Computed values

Within r2SCAN with HSE06 band edges, a Ca-site vacancy in CaAl₄S₇ (Pmn2₁) (in the growth that favours it most) (remark: further charges may be stable) is found to have an energy of formation for net charge +4 with the electron chemical potential at the VBM of 0.12 eV, an energy of formation for net charge +3 with the electron chemical potential at the VBM of -0.44 eV, an energy of formation for net charge +2 with the electron chemical potential at the VBM of -0.52 eV, an energy of formation for net charge +1 with the electron chemical potential at the VBM of 1.20 eV, an energy of formation for net charge 0 with the electron chemical potential at the VBM of 1.80 eV and an energy of formation for net charge -1 with the electron chemical potential at the VBM of 2.92 eV.

A Cu interstitial in smithsonite (ZnCO₃) (R3̄c) (in the growth that favours it most) was studied in r2SCAN with HSE06 band edges, where its energy of formation for net charge 0 with the electron chemical potential at the VBM equals 4.73 eV and its energy of formation for net charge -1 with the electron chemical potential at the VBM equals 9.44 eV.

Within r2SCAN with HSE06 band edges, N at the O position in MgSn₂O₅ (Cmcm) (site 8f at 0 0.31 0.06, in the growth that favours it most) is found to have an energy of formation for net charge +1 with the electron chemical potential at the VBM of 2.92 eV, an energy of formation for net charge 0 with the electron chemical potential at the VBM of 3.05 eV and an energy of formation for net charge -1 with the electron chemical potential at the VBM of 5.18 eV.

Al at the Ga position in FeGa₃ (P4₂/mnm) (site 8j at 0.34 0.34 0.26, in the growth that favours it most) was studied in r2SCAN with HSE06 band edges, where its energy of formation for net charge 0 with the electron chemical potential at the VBM equals -0.01 eV and its energy of formation for net charge -2 with the electron chemical potential at the VBM equals 2.47 eV.